## NH4FeS2 (C2/m, #12), transition: Néel
PBE linear response, mean field results
mean-field Néel temperature T_N from linear-response theory: 2160 K

## Rb2NiF4 (I4/mmm), transition: Néel
PBE+U linear response, mean field results
mean-field Néel temperature T_N from linear-response theory: 173 K

## FeCuS2 (P41212, #92)
r2SCAN linear response, mean field results
mean-field Néel temperature T_N from linear-response theory: 1216 K

## CuFeSe2 (P-42m)
r2SCAN linear response, mean field results
mean-field Néel temperature T_N from linear-response theory: 1229 K